DFT results

At the r²SCAN level, Ni2In3 in which gallium replaces 4 of 12 indium atoms shows a relative volume change upon formation from the pure elements of -12.8 %, a formation energy of -0.283 eV/atom and an energy relative to competing phases of 0.0079 eV/atom.
According to r²SCAN+rVV10, monoclinic SbSe2 in C2/m, monoclinic has a vibrational contribution to the entropy at 50 K of 23.1 J/(mol K), a vibrational contribution to the entropy at 100 K of 55.5 J/(mol K), a vibrational contribution to the entropy at 200 K of 99.9 J/(mol K), a vibrational contribution to the entropy at 298 K of 128.4 J/(mol K), a vibrational contribution to the entropy at 600 K of 179.7 J/(mol K) and a vibrational contribution to the entropy at 1000 K of 217.5 J/(mol K).